Compound; Symmetry; Method; Result
half-Heusler NiScSb; -; r²SCAN+rVV10; cell volume V (12 atoms) 222.2 Å³
VMnN₂Br₂; #187; rev-vdW-DF2; "cell volume V 103.2 Å³; number of formula units Z 1"
cubic SrCl₂; -; rVV10; "cell volume V 340.2 Å³; number of atoms in the cell 12"
MnFe6Co2; C2/m; r2SCAN meta-GGA; "cell volume V (Z = 2) 211.0 Å³; volume per atom 11.72 Å³"
MgGe2S2Se; Immm; DFT (PBEsol); cell volume V (12 atoms) 234.9 Å³
Ta₅O₇; #119; r2SCAN meta-GGA; "cell volume V 290.6 Å³; number of atoms in the cell 24"
Ni₂KF₅; #12; r²SCAN+rVV10; "cell volume V 196.5 Å³; number of atoms in the cell 16"
Y₅S₇; #12; r2SCAN meta-GGA; "cell volume V (24 atoms) 549.8 Å³; volume per atom 22.91 Å³"